GGA-PBE gives Zr2TiSiO8 (Cmmm) a hole mass (harmonic mean over directions) of 2.056 m_e. r²SCAN gives Ba2SbTe (P2_1/c) a net moment of 0.00 μB/atom. HSE predicts that Os3As2P4 (Pnnm) has a calculated least direct gap of 1.26 eV and a calculated band gap with spin-orbit coupling of 1.21 eV. r²SCAN gives MnPt(CN)2 (I-4m2) a calculated band gap of 0.00 eV. r²SCAN gives Mg2RuH6 (Fm-3m) a net moment of 0.00 μB/atom. r²SCAN gives MgPb5 (P4/mcc) a calculated band gap of 0.00 eV. r²SCAN gives Rb2KMoO3F3 (R3) a density of 3.83 g/cm³, an energy above competing phases of -19 meV/atom and a cohesive energy of 4.60 eV/atom. In the lab, Rb2KMoO3F3 (phase not stated) shows a density of 3.81 g/cm³ (298 K). r²SCAN gives AgCu2S2 (P-421m) a volume of 16.8 Å³/atom. r2SCAN+rVV10 predicts that BaZnPF (P4/nmm) has a largest Brillouin figure n⁷p²/ρv of 318.4 10⁻⁹ m² s/kg, a change of the mean refractive index with pressure of 2.66 10⁻³ per GPa, a largest stress-optic coefficient of 20.1 per TPa and a largest acousto-optic figure of merit for longitudinal sound of 10.5 10⁻¹⁵ s³/kg. LDA gives LaAgPb2 (P4/nmm) (on the lattice of LaAgSb2) a density of states within about 0.2 eV of the Fermi level of 0.553 states/eV per atom. LDA predicts that HfPdPb (F-43m) has a hole mass (harmonic mean over directions) of 0.429 m_e, a shear modulus (Hill average) of 56.79 GPa, a Young's modulus (Hill average) of 149.7 GPa, an elastic constant C11 of 199.7 GPa and an elastic constant C12 of 106.0 GPa. DD-r2SCANH with spin-orbit coupling gives RaHI (P4/nmm) an excess of the least direct gap over the band gap by DD-r2SCANH of 0.00 eV.